{"formula": "In6O", "sg": "R-3m", "xc": "MACE-MPA-0 (machine-learned potential)", "unit cell volume (hexagonal axes, Z = 6) [Å³]": 1375}
{"formula": "rhombohedral P", "xc": "rev-vdW-DF2", "unit cell volume (hexagonal axes) [Å³]": 96.73, "number of atoms in the cell": 6}
{"formula": "Lu₃NiRhIn₄", "sg": "P-6", "xc": "r2SCAN+rVV10", "volume of the conventional unit cell (9 atoms) [Å³]": 186.7}
{"formula": "VW₂Se₆", "sg": "P-31m", "xc": "LDA", "unit-cell volume [Å³]": 173.0, "number of formula units Z": 1, "volume per atom [Å³]": 19.22}
{"formula": "KPb₂F₅", "sg": "I4/mmm", "xc": "rev-vdW-DF2", "volume of the conventional unit cell (16 atoms) [Å³]": 288.1}
{"formula": "In₂Al₅P₇", "sg": "I-4m2", "xc": "GGA-PBEsol", "cell volume [Å³]": 609.2, "number of formula units Z": 2, "volume per atom [Å³]": 21.76}
{"formula": "Sc₂CoGa₈", "sg": "P4/mmm", "xc": "GGA-PBE", "unit cell volume (11 atoms) [Å³]": 184.7, "volume per atom [Å³]": 16.79}
{"formula": "Fe₅Si₂P", "sg": "Cmcm", "xc": "r²SCAN", "unit cell volume (Z = 4) [Å³]": 358.7}